DFT results

Formula  Space group  Theory  Result
ScPt5  P6/mmm  PET-OMat-S (machine-learned potential)  conventional cell volume (Z = 1) 107.3 Å³
BaSrAg2P2  P-3m1  r²SCAN  unit cell volume 148.2 Å³; number of formula units Z 1
Ba4O3  R-3m  r²SCAN  unit-cell volume (hexagonal axes, 21 atoms) 550.8 Å³
B2 CsI  -  PBEsol  conventional cell volume 91.49 Å³; number of atoms in the cell 2
SrH4O2BrCl  Cm  MS0  unit-cell volume (Z = 2) 331.5 Å³
LiSm2GaO  P4/mmm  r2SCAN+rVV10  cell volume (Z = 1) 94.75 Å³; volume per atom 18.95 Å³
FeN3O3Cl  P6_3mc  r2SCAN+rVV10  volume of the unit cell (16 atoms) 253.6 Å³; volume per atom 15.85 Å³
Ag2Cu  I4/mcm  HSE06  volume of the conventional unit cell 195.7 Å³; number of formula units Z 4
BaHfP2  P4/nmm  PET-OMat-S (machine-learned potential)  volume of the unit cell (8 atoms) 228.5 Å³
Li2AlIrO4  P2/m  r2SCAN+SOC  conventional cell volume 71.57 Å³; number of atoms in the cell 8
Ir5ZnAl4  P4/mmm  PET-MAD-S 1.6 (machine-learned potential)  cell volume V (Z = 1) 134.7 Å³; volume per atom 13.47 Å³
TaMoGa  I4mm  LDA  cell volume V (6 atoms) 93.21 Å³